Computed values

compound	symmetry	theory	stabilization energy due to electron self-trapping [eV]	depth of the electron polaron state below the conduction band minimum [eV]
Nb4O9(O2)	P1	r2SCAN	0.96	2.58